When AgCu₂SbSe₄ (space group I4̄2m, No. 121) is calculated with PET-MAD-S 1.6 (machine-learned potential), the average volume per atom is 24.2 Å3/atom.

When substitutional Mn on the vanadium site (14-fold site) in V₈W (space group I4/mmm, No. 139) (substituted fraction x = 1/24) is calculated with HSE06, the ΔE_sub is 1.00 eV.

When LaAlB2O6 (space group R-3) (temperature: 300) is calculated with Boltzmann equation in PET-MAD, on a structure that the potential relaxed and DFT didn't, the MLIP-BTE ⟨κ_lat⟩ at 300 K is 3.03 W/mK, the κ_L along the highest-κ_L direction (BTE, MLIP, 300 K) is 3.41 W/mK, the lattice thermal conductivity along the least conductive direction at 300 K (BTE, machine-learned potential) is 2.28 W/mK, the max/min LTC anisotropy at 300 K (MLIP-BTE) is 1.49, the Tr(κ_L)/3 of the isotope-pure crystal at 300 K from the phonon Boltzmann equation with an ML interatomic potential is 3.07 W/mK and the mode-averaged relative phonon linewidth ⟨Γ/ω⟩ (MLFF + BTE, 300 K) is 4.19 %.

We ran r2SCAN on BaAsO3 (space group P1) and found that its energy separation ΔE to the next valence band is 0.66 eV.